First-principles data

| crystal | space group | method | result |
|---|---|---|---|
| YSc2Mg | Immm | r2SCAN | field gradient Vzz (Mg) -0.28 ×10²¹ V/m²; field gradient's asymmetry (Mg) 0.42; quadrupole coupling size (Mg) 1.35 MHz; highest NQR line (Mg) 0.391 MHz |
| Ir3Zn2 | R-3m | r2SCAN | field gradient Vzz (Zn) -7.26 ×10²¹ V/m²; field gradient's asymmetry (Zn) 0.00; quadrupole coupling size (Zn) 21.4 MHz; highest NQR line (Zn) 6.43 MHz |
| Ti2NiSb2 | P63/mmc | r2SCAN | field gradient Vzz (Ti) -2.07 ×10²¹ V/m²; field gradient's asymmetry (Ti) 0.08; quadrupole coupling size (Ti) 12.3 MHz; highest NQR line (Ti) 2.64 MHz; field gradient Vzz (Ni) -3.22 ×10²¹ V/m²; field gradient's asymmetry (Ni) 0.03 |
| Sr8Au2N | C2/m | r2SCAN+rVV10 | field gradient Vzz (N) 1.93 ×10²¹ V/m²; field gradient's asymmetry (N) 0.20; quadrupole coupling size (N) 0.952 MHz; highest NQR line (N) 0.760 MHz |
| ScMgPt5Si2 | P4/mmm | r2SCAN | field gradient Vzz (Sc) -1.52 ×10²¹ V/m²; field gradient's asymmetry (Sc) 0.00; quadrupole coupling size (Sc) 8.10 MHz; highest NQR line (Sc) 1.73 MHz; field gradient Vzz (Mg) 0.25 ×10²¹ V/m²; field gradient's asymmetry (Mg) 0.00 |
| ZrFeP | Pnma | r2SCAN | field gradient Vzz (P) 2.88 ×10²¹ V/m²; field gradient's asymmetry (P) 0.02 |
| CsRb2PbBr5 | Immm | r2SCAN+rVV10 | field gradient Vzz (Cs) 2.69 ×10²¹ V/m²; field gradient's asymmetry (Cs) 0.94; quadrupole coupling size (Cs) 0.223 MHz; highest NQR line (Cs) 0.043 MHz; field gradient Vzz (Rb) -2.76 ×10²¹ V/m²; field gradient's asymmetry (Rb) 0.15 |
| K2Th(BO3)2 | R-3m | r2SCAN | field gradient Vzz (O) -5.44 ×10²¹ V/m²; field gradient's asymmetry (O) 0.83; quadrupole coupling size (O) 3.37 MHz; highest NQR line (O) 0.917 MHz |